At the r2SCAN level, EuBi₂S₄ (Pnma) shows an average Bader volume of Eu of 20.0 Å³, an average Bader volume of Bi of 22.1 Å³ and an average Bader volume of S of 27.3 Å³. At the r2SCAN+rVV10 level, C₁₇H₁₅BF₂N₂O₂ (P1̄) shows an average Bader volume of C of 10.2 Å³, an average Bader volume of H of 6.3 Å³, an average Bader volume of B of 1.2 Å³, an average Bader volume of O of 15.4 Å³, an average Bader volume of N of 13.3 Å³ and an average Bader volume of F of 16.1 Å³. According to r2SCAN, stranskiite (CuZn₂(AsO₄)₂) has an average Bader volume of Cu of 11.7 Å³, an average Bader volume of Zn of 9.7 Å³, an average Bader volume of As of 7.4 Å³ and an average Bader volume of O of 13.7 Å³. According to r2SCAN, palladium ditelluride (Pa3̄) has an average Bader volume of Pd of 18.7 Å³ and an average Bader volume of Te of 27.7 Å³. According to r2SCAN, Ti2PdC (P63/mmc) has an average Bader volume of Ti of 9.3 Å³, an average Bader volume of Pd of 21.1 Å³ and an average Bader volume of C of 12.6 Å³. At the r2SCAN level, TaV₄W₅ (P4/mmm) shows an average Bader volume of Ta of 14.3 Å³, an average Bader volume of V of 10.2 Å³ and an average Bader volume of W of 18.8 Å³. At the r2SCAN+U level, CsBa₂NpI₈ (P2/m) shows an average Bader volume of Cs of 41.2 Å³, an average Bader volume of Ba of 31.2 Å³, an average Bader volume of Np of 24.0 Å³ and an average Bader volume of I of 59.0 Å³. According to r2SCAN+rVV10, PdSBr₃ (C2/c) has an average Bader volume of Pd of 14.8 Å³, an average Bader volume of S of 25.0 Å³ and an average Bader volume of Br of 32.3 Å³.